Simulation summary

Sr2Zn2In in Cmmm
functional: DFT-r2SCAN
free-carrier plasma frequency: 4.74 eV
r.m.s. Fermi speed: 7.04 ×10⁵ m/s
resistivity–mean free path product (ρλ): 16.2 ×10⁻¹⁶ Ω m²
plasma frequency along the direction where it is lowest: 2.81 eV
plasma frequency along the direction where it is highest: 5.46 eV
ρλ product along the best axis: 12.1 ×10⁻¹⁶ Ω m²

Ca2La3Sb3 in #193
functional: r2SCAN+rVV10
free-carrier plasma frequency: 1.50 eV
r.m.s. Fermi speed: 2.79 ×10⁵ m/s
resistivity–mean free path product (ρλ): 67.5 ×10⁻¹⁶ Ω m²
plasma frequency along the direction where it is lowest: 1.24 eV
plasma frequency along the direction where it is highest: 1.91 eV
ρλ product along the best axis: 45.9 ×10⁻¹⁶ Ω m²

ScAu3Al2 in P63/mmc
functional: DFT-r2SCAN
free-carrier plasma frequency: 4.58 eV
r.m.s. Fermi speed: 7.35 ×10⁵ m/s
resistivity–mean free path product (ρλ): 17.5 ×10⁻¹⁶ Ω m²
plasma frequency along the direction where it is lowest: 2.28 eV
plasma frequency along the direction where it is highest: 5.37 eV
ρλ product along the best axis: 12.7 ×10⁻¹⁶ Ω m²

Ba3AgFe2O9 in #164
functional: r2SCAN+U
free-carrier plasma frequency: 1.14 eV
r.m.s. Fermi speed: 2.06 ×10⁵ m/s
resistivity–mean free path product (ρλ): 86.5 ×10⁻¹⁶ Ω m²
plasma frequency along the direction where it is lowest: 0.69 eV
plasma frequency along the direction where it is highest: 1.31 eV
ρλ product along the best axis: 68.6 ×10⁻¹⁶ Ω m²

Ca2AuGe in #11
functional: DFT-r2SCAN
free-carrier plasma frequency: 2.56 eV
r.m.s. Fermi speed: 3.67 ×10⁵ m/s
resistivity–mean free path product (ρλ): 29.6 ×10⁻¹⁶ Ω m²
plasma frequency along the direction where it is lowest: 1.55 eV
plasma frequency along the direction where it is highest: 3.54 eV
ρλ product along the best axis: 16.2 ×10⁻¹⁶ Ω m²

Hf6NiP2 in P-62m
functional: DFT-r2SCAN
free-carrier plasma frequency: 3.45 eV
r.m.s. Fermi speed: 3.58 ×10⁵ m/s
resistivity–mean free path product (ρλ): 15.1 ×10⁻¹⁶ Ω m²
plasma frequency along the direction where it is lowest: 2.03 eV
plasma frequency along the direction where it is highest: 5.24 eV
ρλ product along the best axis: 6.62 ×10⁻¹⁶ Ω m²

Ba5Al2Si7 in C2/m
functional: DFT-r2SCAN
free-carrier plasma frequency: 1.34 eV
r.m.s. Fermi speed: 2.40 ×10⁵ m/s
resistivity–mean free path product (ρλ): 70.8 ×10⁻¹⁶ Ω m²
plasma frequency along the direction where it is lowest: 0.99 eV
plasma frequency along the direction where it is highest: 1.63 eV
ρλ product along the best axis: 54.5 ×10⁻¹⁶ Ω m²

NbAl in #123
functional: DFT-r2SCAN
free-carrier plasma frequency: 5.89 eV
r.m.s. Fermi speed: 6.52 ×10⁵ m/s
resistivity–mean free path product (ρλ): 10.1 ×10⁻¹⁶ Ω m²
plasma frequency along the direction where it is lowest: 5.37 eV
plasma frequency along the direction where it is highest: 6.81 eV
ρλ product along the best axis: 8.17 ×10⁻¹⁶ Ω m²

Ti2Cr3Fe in #166
functional: DFT-r2SCAN
free-carrier plasma frequency: 3.81 eV
r.m.s. Fermi speed: 3.61 ×10⁵ m/s
resistivity–mean free path product (ρλ): 12.9 ×10⁻¹⁶ Ω m²
plasma frequency along the direction where it is lowest: 3.40 eV
plasma frequency along the direction where it is highest: 4.01 eV
ρλ product along the best axis: 11.8 ×10⁻¹⁶ Ω m²

BaSrNi4Si2 in #187
functional: DFT-r2SCAN
free-carrier plasma frequency: 5.14 eV
r.m.s. Fermi speed: 5.61 ×10⁵ m/s
resistivity–mean free path product (ρλ): 11.3 ×10⁻¹⁶ Ω m²
plasma frequency along the direction where it is lowest: 0.72 eV
plasma frequency along the direction where it is highest: 6.28 eV
ρλ product along the best axis: 7.62 ×10⁻¹⁶ Ω m²

Fe2CoB2 in #127
functional: DFT-r2SCAN
free-carrier plasma frequency: 4.59 eV
r.m.s. Fermi speed: 3.64 ×10⁵ m/s
resistivity–mean free path product (ρλ): 10.6 ×10⁻¹⁶ Ω m²
plasma frequency along the direction where it is lowest: 4.17 eV
plasma frequency along the direction where it is highest: 5.34 eV
ρλ product along the best axis: 7.98 ×10⁻¹⁶ Ω m²

MgMn2Au8 in #12
functional: DFT-r2SCAN
free-carrier plasma frequency: 4.80 eV
r.m.s. Fermi speed: 7.16 ×10⁵ m/s
resistivity–mean free path product (ρλ): 16.4 ×10⁻¹⁶ Ω m²
plasma frequency along the direction where it is lowest: 4.13 eV
plasma frequency along the direction where it is highest: 5.12 eV
ρλ product along the best axis: 14.3 ×10⁻¹⁶ Ω m²

MgPdZn in #74
functional: DFT-r2SCAN
free-carrier plasma frequency: 6.03 eV
r.m.s. Fermi speed: 8.70 ×10⁵ m/s
resistivity–mean free path product (ρλ): 12.6 ×10⁻¹⁶ Ω m²
plasma frequency along the direction where it is lowest: 4.11 eV
plasma frequency along the direction where it is highest: 7.29 eV
ρλ product along the best axis: 8.77 ×10⁻¹⁶ Ω m²

Y3Mg3Pt2Cu in #189
functional: DFT-r2SCAN
free-carrier plasma frequency: 3.75 eV
r.m.s. Fermi speed: 3.96 ×10⁵ m/s
resistivity–mean free path product (ρλ): 15.3 ×10⁻¹⁶ Ω m²
plasma frequency along the direction where it is lowest: 2.96 eV
plasma frequency along the direction where it is highest: 4.98 eV
ρλ product along the best axis: 8.62 ×10⁻¹⁶ Ω m²

Sr3Cu11 in #71
functional: DFT-r2SCAN
free-carrier plasma frequency: 4.44 eV
r.m.s. Fermi speed: 6.31 ×10⁵ m/s
resistivity–mean free path product (ρλ): 16.7 ×10⁻¹⁶ Ω m²
plasma frequency along the direction where it is lowest: 3.22 eV
plasma frequency along the direction where it is highest: 4.99 eV
ρλ product along the best axis: 13.8 ×10⁻¹⁶ Ω m²

Co14NiPd in #38
functional: DFT-r2SCAN
free-carrier plasma frequency: 6.27 eV
r.m.s. Fermi speed: 4.44 ×10⁵ m/s
resistivity–mean free path product (ρλ): 8.20 ×10⁻¹⁶ Ω m²
plasma frequency along the direction where it is lowest: 6.22 eV
plasma frequency along the direction where it is highest: 6.33 eV
ρλ product along the best axis: 6.89 ×10⁻¹⁶ Ω m²